crystal, symmetry, system, method, result
rhombohedral PbSnRu2O6, "R3, rhombohedral", "Vac_Ru[0] defect (site 1 of 2), 30-site supercell", r2SCAN, density of states N(E) averaged over approximately EF ± 0.4 eV 0.345 states/eV per atom; electron spin polarization in an energy window around EF -69.00 %; total spin moment per cell 7.937 μB; maximum local spin moment 1.129 μB
orthorhombic Ca3La3Pt4, "Amm2, orthorhombic", -, r2SCAN, "CIELAB lightness L* 72; CIELAB a* (+ red, − green) 4; CIELAB b* (+ yellow, − blue) 5; chroma C* 6"
monoclinic barium vanadium sulfide (BaVS3), "Cc, monoclinic", -, r2SCAN, stiffness matrix element C44 18.6 GPa; stiffness matrix element C55 13.8 GPa; stiffness matrix element C66 24.9 GPa; stiffness matrix element C15 8.2 GPa; stiffness matrix element C25 1.9 GPa; stiffness matrix element C35 7.9 GPa
RbK3In2Cl6, C2/m, -, r2SCAN+rVV10, formation energy relative to the convex hull 64 meV per atom; crystal binding energy relative to isolated atoms 3.22 eV per atom; ρ 2.83 g/cm³